Computed values

Compound, Space group, Method, Average volume per atom [Å3/atom]
tetragonal LaSc2Pt2, "I4/mmm, No. 139", r2SCAN meta-GGA, 22.9
monoclinic CsHgF2, "P21/c, No. 14", r2SCAN meta-GGA, 24.6
Mg2Be3STe4, R3m, PET-OMat-S (machine-learned potential), 25.3
hexagonal TaVGeC, "P-6m2, No. 187", r2SCAN meta-GGA, 13.0
rhombohedral HgMg5S4Te2, "R3, No. 146", HSE06 hybrid DFT, 26.5
triclinic ZnCu2Al2Te6, "P1, No. 1", GGA-PBEsol, 27.7
tetragonal LaAgGa6, "P4/mmm, No. 123", r²SCAN+SOC, 19.8
SrMg(CO3)2, R-3, r²SCAN+rVV10, 11.3
orthorhombic GaInAsSb, "Pmm2, No. 25", r2SCAN meta-GGA, 28.7
monoclinic K2NpO2Br4, "C2/m, No. 12", r²SCAN+rVV10, 27.9
orthorhombic TaNbGe, "Fmmm, No. 69", SevenNet-l3i5 (machine-learned potential), 17.3
triclinic NaYbP2S6, "P-1, No. 2", r²SCANh, 22.4
tetragonal MgScNi, "I4mm, No. 107", HSE06 hybrid DFT, 18.0
cubic Sr3SnSe4, "I-43m, No. 217", r2SCAN meta-GGA, 30.2
Ba3In3Sn8, Immm, r2SCAN meta-GGA, 31.8
SrCa3Au, Pm-3m, r2SCAN meta-GGA, 40.1